Computed values

DFT (r2SCAN) run on NbW₄Mo(100) surface (Cmm2), 9.5-Å-thick slab finished: D(E) averaged from about 0.2 eV below to about 0.2 eV above E_F = 0.758 states/eV per atom